Computed values

Formula, Symmetry, System, Functional, Remark, Result
BaIn₂Si₃O₁₀, P2₁/m, at a temperature of 600 K, DFT (r2SCAN), -, phonon thermal conductivity 2.1 W/(m K); κ_lat without phonon-isotope scattering 2.1 W/(m K); lattice contribution to the thermal conductivity with 100 nm grains 1.8 W/(m K); thermal diffusivity α (lattice only) 0.74 mm²/s; heat capacity at constant volume (Cv) 2.87 MJ/(m³ K); heat-capacity-weighted relative anharmonic linewidth (% of phonon frequency) 3.8
RbNd₂CuS₄, Cmcm, at a temperature of 300 K, DFT (r2SCAN), -, phonon thermal conductivity 2.3 W/(m K); κ_lat without phonon-isotope scattering 2.3 W/(m K); lattice contribution to the thermal conductivity with 100 nm grains 1.6 W/(m K); thermal diffusivity α (lattice only) 1.5 mm²/s; heat capacity at constant volume (Cv) 1.54 MJ/(m³ K); heat-capacity-weighted relative anharmonic linewidth (% of phonon frequency) 2.6
AlB2-type CrB₂, -, at a temperature of 600 K, DFT (r2SCAN), "metallic, and in good metals electrons carry most of the heat; the lattice part leaves out scattering by electrons, so may be too high", phononic part of the thermal conductivity for heat flow along the crystallographic a axis 38 W/(m K); lattice thermal conductivity along the b axis 38 W/(m K); c-axis lattice thermal conductivity 31 W/(m K)
Cs₂Au₂TiTe₄, C222, at a temperature of 300 K, r2SCAN+rVV10, -, phononic part of the thermal conductivity for heat flow along the crystallographic a axis 0.50 W/(m K); lattice thermal conductivity along the b axis 0.40 W/(m K); c-axis lattice thermal conductivity 0.48 W/(m K)
BaP4Te2, Pnma, at 300 K, r2SCAN+rVV10, -, phononic part of the thermal conductivity for heat flow along the crystallographic a axis 0.91 W/(m K); lattice thermal conductivity along the b axis 4.9 W/(m K); c-axis lattice thermal conductivity 0.94 W/(m K)
KPrPdO₃, C2/m, at a temperature of 300 K, DFT (r2SCAN), -, phononic part of the thermal conductivity for heat flow along the crystallographic a axis 5.7 W/(m K); lattice thermal conductivity along the b axis 5.7 W/(m K); c-axis lattice thermal conductivity 1.7 W/(m K)
LiGa(SeO₃)₂, I4̄2d, at a temperature of 300 K, DFT (r2SCAN), -, phononic part of the thermal conductivity for heat flow along the crystallographic a axis 2.9 W/(m K); lattice thermal conductivity along the b axis 2.9 W/(m K); c-axis lattice thermal conductivity 4.0 W/(m K)
Ag₂In₂GeO₆, C2/m, at a temperature of 300 K, DFT (r2SCAN), -, phonon thermal conductivity 9.8 W/(m K); κ_lat without phonon-isotope scattering 9.9 W/(m K); lattice contribution to the thermal conductivity with 100 nm grains 5.7 W/(m K); thermal diffusivity α (lattice only) 4.4 mm²/s; heat capacity at constant volume (Cv) 2.25 MJ/(m³ K); heat-capacity-weighted relative anharmonic linewidth (% of phonon frequency) 2.7
CeHo₃S₆, P2₁/m, at a temperature of 600 K, DFT (r2SCAN), -, phononic part of the thermal conductivity for heat flow along the crystallographic a axis 1.3 W/(m K); lattice thermal conductivity along the b axis 2.1 W/(m K); c-axis lattice thermal conductivity 1.7 W/(m K)
ScAsS₃, Pnma, at a temperature of 600 K, r2SCAN+rVV10, -, phonon thermal conductivity 1.9 W/(m K); κ_lat without phonon-isotope scattering 1.9 W/(m K); lattice contribution to the thermal conductivity with 100 nm grains 1.6 W/(m K); thermal diffusivity α (lattice only) 1.0 mm²/s; heat capacity at constant volume (Cv) 1.82 MJ/(m³ K); heat-capacity-weighted relative anharmonic linewidth (% of phonon frequency) 4.0
TiVO3, R3c, at 300 K, r2SCAN+U, -, phononic part of the thermal conductivity for heat flow along the crystallographic a axis 14 W/(m K); lattice thermal conductivity along the b axis 14 W/(m K); c-axis lattice thermal conductivity 17 W/(m K)
GdCuO₃, Pnma, at a temperature of 300 K, DFT (r2SCAN), -, phonon thermal conductivity 9.2 W/(m K); κ_lat without phonon-isotope scattering 9.3 W/(m K); lattice contribution to the thermal conductivity with 100 nm grains 5.8 W/(m K); thermal diffusivity α (lattice only) 3.3 mm²/s; heat capacity at constant volume (Cv) 2.82 MJ/(m³ K); heat-capacity-weighted relative anharmonic linewidth (% of phonon frequency) 1.4
PbO2, Pnma, at 300 K, DFT (r2SCAN), -, phononic part of the thermal conductivity for heat flow along the crystallographic a axis 3.9 W/(m K); lattice thermal conductivity along the b axis 6.5 W/(m K); c-axis lattice thermal conductivity 5.6 W/(m K)
Rb₂Ni₃S₄, Fmmm, at a temperature of 300 K, DFT (r2SCAN), -, phonon thermal conductivity 3.1 W/(m K); κ_lat without phonon-isotope scattering 3.2 W/(m K); lattice contribution to the thermal conductivity with 100 nm grains 2.6 W/(m K); thermal diffusivity α (lattice only) 1.8 mm²/s; heat capacity at constant volume (Cv) 1.68 MJ/(m³ K); heat-capacity-weighted relative anharmonic linewidth (% of phonon frequency) 1.3
wurtzite BeS, -, at a temperature of 600 K, DFT (r2SCAN), -, phononic part of the thermal conductivity for heat flow along the crystallographic a axis 49 W/(m K); lattice thermal conductivity along the b axis 49 W/(m K); c-axis lattice thermal conductivity 48 W/(m K)
CdSbS₂Cl, Pnma, at a temperature of 300 K, DFT (r2SCAN), -, phonon thermal conductivity 0.93 W/(m K); κ_lat without phonon-isotope scattering 0.93 W/(m K); lattice contribution to the thermal conductivity with 100 nm grains 0.82 W/(m K); thermal diffusivity α (lattice only) 0.57 mm²/s; heat capacity at constant volume (Cv) 1.63 MJ/(m³ K); heat-capacity-weighted relative anharmonic linewidth (% of phonon frequency) 7.6